We ran HSE06+D3 on trigonal SnPt4S3Se7 (space group P3m1) and found that its a is 3.674 Å, its lattice constant c is 27.03 Å, its ρ_calc is 8.133 g cm⁻³, its average nearest-neighbor distance ⟨d_NN⟩ is 2.492 Å, its shortest center-to-vertex distance in the Sn coordination polyhedron is 2.658 Å and its maximum distance from Sn to its first-shell neighbors is 2.668 Å.

When monoclinic Ag4SiGeSe2Te4 (space group Cm) is calculated with DFT-r2SCAN, the a is 7.509 Å, the cell parameter along the b axis is 13.19 Å, the lattice constant c is 6.995 Å, the ρ_calc is 5.756 g cm⁻³, the average nearest-neighbor distance ⟨d_NN⟩ is 2.532 Å and the angle β between the conventional lattice vectors a and c is 90.80 deg.